compound, symmetry, functional, elastic constant C11 [GPa], elastic constant C12 [GPa], elastic constant C13 [GPa], elastic constant C33 [GPa], elastic constant C44 [GPa]
Ti₃MnRu₂Al₃, "P6̄2m, #189", r2SCAN, 278, 161, 108, 246, 63.4